DFT results

1. Ti4Nb3Al in P4/mmm: r2SCAN meta-GGA imaginary part of the interband dielectric function at 0.5 eV 114, imaginary part of the interband dielectric function at 0.75 eV 92, imaginary part of the interband dielectric function at 1 eV 62, imaginary part of the interband dielectric function at 1.25 eV 45, imaginary part of the interband dielectric function at 1.5 eV 35, imaginary part of the interband dielectric function at 2 eV 21
2. Zr4CN3 in Pm-3m: r2SCAN meta-GGA formation energy per atom -1.74 eV atom⁻¹
3. ZrNbAl in I4/mmm: r2SCAN meta-GGA wavelength of the dip in reflectivity 520 nm, R at the reflectance dip 49 %
4. NbMo4Cr(110) surface in P4/mmm, d_slab = 8.8 Å: r2SCAN meta-GGA N(E) within ~0.2 eV of E_F 0.802 states/eV per atom